Computed values

rhombohedral Bi2Se3(0001) surface in R-3m
functional: r2SCAN+rVV10
surface energy: 0.15 J/m2